Formula, Symmetry, Functional, Result
NaCl-type hafnium carbide, -, DFT (PBE), unit cell volume (Z = 4) 101.1 Å³
monoclinic Hg₄Se₂Te₃Zn, "Cm, No. 8", PET-MAD-S 1.6 (machine-learned potential), unit cell volume 629.4 Å³; number of formula units Z 2
trigonal CrCs₂N₅O₁₅, "P3₂21, No. 154", r²SCAN+U, unit cell volume 1077 Å³; number of formula units Z 3
BaPtSi3, I4mm, DFT (r2SCAN), unit cell volume (Z = 2) 197.3 Å³
Cu3MnO5, C2221, DFT (r2SCAN), unit cell volume (36 atoms) 344.9 Å³; volume per atom 9.580 Å³
K3La2CeS6, C2/m, r²SCAN+rVV10, unit cell volume 682.3 Å³; number of atoms in the cell 24
K2Li2P2O7, C2/c, DFT (r2SCAN), unit cell volume (52 atoms) 679.6 Å³
orthorhombic AlFe₄Mn₂Sn₅, "Immm, No. 71", DFT (PBEsol), unit cell volume 407.0 Å³; number of atoms in the cell 24
hexagonal Hf₂MgN₃, "P6₃/mmc, No. 194", DFT (r2SCAN), unit cell volume (12 atoms) 137.8 Å³
Ca2Ge4AsP3, Pm, rev-vdW-DF2, unit cell volume 218.7 Å³; number of formula units Z 1; volume per atom 21.87 Å³
monoclinic MgGeO₃ (magnesium metagermanate), "Cm, No. 8", rigid-ion Morse (force field), unit cell volume (Z = 4) 217.6 Å³
zirconium carbosulfide MAX phase, -, SevenNet-l3i5 (machine-learned potential), unit cell volume (8 atoms) 125.0 Å³
Li8Ga, I4/mmm, DFT (r2SCAN), unit cell volume 332.3 Å³; number of formula units Z 2
IrBO3, R-3c, DFT (LDA), "unit cell volume (hexagonal axes, 30 atoms) 263.8 Å³"
W2CSi, Pmn21, HSEsol+SOC, unit cell volume (8 atoms) 100.8 Å³
tetragonal AlBN₂, "P4̄m2, No. 115", DFT (PBE), unit cell volume (4 atoms) 32.66 Å³
hexagonal PoTb, "P6̄m2, No. 187", DFT (r2SCAN), unit cell volume (2 atoms) 63.78 Å³
triclinic Cr₄Ir₇Rh, "P1̄, No. 2", DFT (r2SCAN), unit cell volume 165.1 Å³; number of atoms in the cell 12
trigonal Bi₂O₆Sr, "P3̄1m, No. 162", PET-OMat-S (machine-learned potential), unit cell volume (9 atoms) 151.0 Å³
cubic Ga₃MnSr, "Pm3̄m, No. 221", DFT (r2SCAN), unit cell volume 105.8 Å³; number of atoms in the cell 5; volume per atom 21.16 Å³
monoclinic CrNbSi₆Ta₄, "P2/m, No. 10", hybrid DFT (HSE06), unit cell volume 199.8 Å³; number of atoms in the cell 12
tetragonal ordered Sn₀.₂₅Si₀.₂₅Ge₀.₅, "I4̄2d, No. 122", LAK, unit cell volume (16 atoms) 415.0 Å³; volume per atom 25.94 Å³
orthorhombic AlB₃P₂Sb₂, "Amm2, No. 38", DFT (r2SCAN), unit cell volume (Z = 2) 270.5 Å³; volume per atom 16.91 Å³
monoclinic ordered Ga₀.₅Al₀.₅P₀.₃₇₅As₀.₆₂₅, "Pm, No. 6", GFN1-xTB (tight binding), unit cell volume 357.1 Å³; number of atoms in the cell 16